DFT (r2SCAN) predicts that ZnTi(BO3)2 (space group R-3) has a mass that the first step takes up as Si of 6.1 %.